(10-11) Au4In2Sb surface in R-3m, 15.6 Å film by PBEsol => work function Φ 4.58 eV
GaSe2Te in P1 by r²SCAN+rVV10 => ΔE_hull 109 meV per atom, cohesive energy (E_coh) 3.07 eV/atom, crystal density 4.93 g/cm^3, DFT+SOC formation energy -0.336 eV/atom
ordered In0.75Ga0.25N in Cm, holes by r²SCAN with spin–orbit coupling (remark: The undoped crystal's own electrons and holes change the coefficient by 10 μV/K or more up to 10¹⁹ per cm³ at 600 K and up to 10²⁰ at 900 K, and the second set's often at heavier doping and lower temperature too. Those values, of which some even have their sign reversed, hang on the gap, and on giving electrons and holes the same relaxation time. r2SCAN usually makes a gap too narrow. HSE06 gives these bands a gap of 1.02 eV) => Seebeck coefficient α for a doping density of 1e+18/cm³ at 300 K 526 uV/K, Seebeck coefficient α for a doping density of 1e+19/cm³ at 300 K 334 uV/K, Seebeck coefficient α for a doping density of 1e+20/cm³ at 300 K 176 uV/K, Seebeck coefficient α for a doping density of 1e+21/cm³ at 300 K 87 uV/K
Cu2InSm in Fm-3m by r2SCAN => 5p orbital population per In atom (occupied states) 2.6, occupied In 5p band center relative to the Fermi level -2.35 eV
Ba2Pb in Pnma, electrons by r²SCAN with spin–orbit coupling (remark: The undoped crystal's own electrons and holes change the coefficient by 10 μV/K or more up to 10¹⁸ per cm³ at 300 K, up to 10¹⁹ at 600 K and up to 10²⁰ at 900 K, and the second set's often at heavier doping and lower temperature too. Those values hang on the gap, and on giving electrons and holes the same relaxation time. r2SCAN usually makes a gap too narrow) => maximum PF/τ at 300 K 4.4 ×10¹⁰ W/(m K² s), maximum PF/τ at 600 K 12 ×10¹⁰ W/(m K² s), maximum PF/τ at 900 K 20 ×10¹⁰ W/(m K² s)
(001) Ag2CuPS4 surface in I-4, outermost layer Ag (out of AgCu), subsurface 2 S and, on the other side, outermost layer Cu (out of AgCu), subsurface 2 S by r2SCAN => mean specific surface energy 0.32 J m⁻², isotropic part of the mean tensile surface stress 0.1 N/m
Ce2Li3MnS6 in C2/m by r2SCAN => density of states at the Fermi level 0.83 per eV per atom
CsCu3MnSe4 in P2_1/m by r2SCAN => first-neighbor distance r(Mn–Se) 2.35 Å, first-neighbor distance r(Cu–Se) 2.37 Å, first-neighbor distance r(Cs–Se) 3.63 Å
dicalcium cuprate in Immm by r2SCAN => ⟨V_Bader⟩(Ca) 11.4 Å^3, ⟨V_Bader⟩(Cu) 11.1 Å^3, ⟨V_Bader⟩(O) 13.5 Å^3
Bi3SbSe6 in P2_1/m by r²SCAN with spin–orbit coupling (remark: The undoped crystal's own electrons and holes change the coefficient by 10 μV/K or more up to 10¹⁸ per cm³ at 600 K and up to 10¹⁹ at 900 K, and the second set's often at heavier doping and lower temperature too. Those values, of which some even have their sign reversed, hang on the gap, and on giving electrons and holes the same relaxation time. r2SCAN usually makes a gap too narrow. HSE06 gives these bands a gap of 0.86 eV) => intrinsic carrier concentration ni at T = 600 K 2.2e+17 cm^-3, intrinsic carrier concentration ni at T = 900 K 3.9e+18 cm^-3
CoNi3Si8 in Cmmm, +0.75% biaxial strain in the (010) plane by SevenNet-l3i5 (machine-learned potential) => E(ε) − E(0) 0.438 meV per atom, avg. in-plane stress (+ = tension) 0.735 GPa
AlSr2Te5Y in Cmc2_1 by r²SCAN+rVV10 and r²SCAN => 44 component of the elastic stiffness tensor in Voigt notation 14.7 GPa, 55 component of the elastic stiffness tensor in Voigt notation 31.1 GPa, 66 component of the elastic stiffness tensor in Voigt notation 20.7 GPa
C12H16N2O2S in P-1 by r2SCAN => r2SCAN Eg w/o SOC 3.89 eV
Ba6Pd3O in Cmc21 by r2SCAN => Vzz at the O nucleus -0.28 ×10²¹ V/m², ηQ(O) 0.57, magnitude of the O quadrupole coupling constant 0.174 MHz, frequency of the uppermost O NQR line 0.049 MHz
diindium pentatelluride(I), holes by HSE06 with spin–orbit coupling => Seebeck coefficient α for a doping density of 1e+18/cm³ at 600 K 640 uV/K, Seebeck coefficient α for a doping density of 1e+19/cm³ at 600 K 442 uV/K, Seebeck coefficient α for a doping density of 1e+20/cm³ at 600 K 249 uV/K, Seebeck coefficient α for a doping density of 1e+21/cm³ at 600 K 81 uV/K
(11-20) La3MgSb5 surface in P6_3/mcm by r2SCAN => surface energy γ 0.59 J m⁻²
MgNiO2 in Pmmm, -4.5% uniaxial strain along [001] by PBEsol => magnetic moment 0.00 μB per atom
Ca2MoO6Y in C2/m by r²SCAN+U => 44 component of the elastic stiffness tensor in Voigt notation 85.4 GPa, 55 component of the elastic stiffness tensor in Voigt notation 80.9 GPa, 66 component of the elastic stiffness tensor in Voigt notation 42.6 GPa, 15 component of the elastic stiffness tensor in Voigt notation 11.9 GPa, 25 component of the elastic stiffness tensor in Voigt notation -19.2 GPa, 35 component of the elastic stiffness tensor in Voigt notation -23.2 GPa
(110) Nd3O7Re surface in Cmcm, outermost layer O, subsurface O and Nd and, on the other side, outermost layer 2 O, subsurface O by r2SCAN => mean specific surface energy 1.08 J m⁻², isotropic part of the mean tensile surface stress 0.2 N/m
mercury titanate in C2/c by r2SCAN => crystal density 7.20 g/cm^3, cohesive energy (E_coh) 4.83 eV/atom
GaInTe4Zn in I-4, at 600 K by r²SCAN+rVV10 => lattice thermal conductivity along the a axis 2.2 W/(m K), lattice thermal conductivity along [010] 2.2 W/(m K), lattice thermal conductivity along the c axis 1.8 W/(m K)
(001) tetragonal sodium alanate surface, outermost layer 2 H, subsurface NaAl, from the bulk band edges by r2SCAN => surface EA 1.55 eV
4H-silicon carbide in P6_3mc, Si vacancy adjacent to a vanadium substitutional on Si by r2SCAN (remark: V_Si–v_Si(0) can rearrange into a lower defect; V_Si–v_Si can rearrange into a lower defect; v_Si can rearrange into a lower defect) => binding energy Eb for V_Si[0] + Vac_Si[0] ⇌ (V_Si–Vac_Si)[0] (> 0 is attractive) 1.19 eV
(20-1) ClSSr surface in C2/m by r²SCAN+U => surface ionization potential (IP) 5.60 eV